## ZrTiB4 [P6/mmm]
DFT-r2SCAN results
unit cell volume: 56.34 Å³
number of atoms in the cell: 6

## LiMgPtIn [F-43m, #216]
DFT-r2SCAN results
unit cell volume: 268.0 Å³
number of atoms in the cell: 16
volume per atom: 16.75 Å³

## Hf2AuH2 [I4/mmm, #139]
DFT-r2SCAN results
unit cell volume (Z = 2): 129.7 Å³
volume per atom: 12.97 Å³

## PbZnTe2 [P3m1, #156]
DFT-r2SCAN results
unit cell volume: 131.1 Å³
number of formula units Z: 1
volume per atom: 32.77 Å³

## TbFe2SiC [Cmcm, #63]
DFT-r2SCAN results
unit cell volume (Z = 4): 272.4 Å³

## La2AlRuSe6 [P4/mmm, #123]
DFT (LDA) results
unit cell volume: 224.7 Å³
number of atoms in the cell: 10

## CoFeAs [F-43m]
WC results
unit cell volume: 155.5 Å³
number of formula units Z: 4
volume per atom: 12.96 Å³

## ordered Zr0.5Ti0.5WSi [P4mm, #99]
revTPSS results
unit cell volume: 96.68 Å³
number of atoms in the cell: 6

## sulvanite (Cu3VS4)
DFT-PBEsol results
unit cell volume: 150.3 Å³
number of formula units Z: 1

## chalcopyrite MgGeP2
DFT-HSE06 results
unit cell volume (16 atoms): 351.2 Å³

## ScNb9 [P4/mmm]
DFT-PBE results
unit cell volume: 186.8 Å³
number of atoms in the cell: 10

## beta-K2SO4-type Ba2SiO4
r2SCAN+D3 results
unit cell volume: 441.8 Å³
number of atoms in the cell: 28
volume per atom: 15.78 Å³